Formula, Space group, Theory, Unit cell volume [Å³], Number of formula units Z
CoTi, Pm-3m, PET-OMat-S (machine-learned potential), 26.52, 1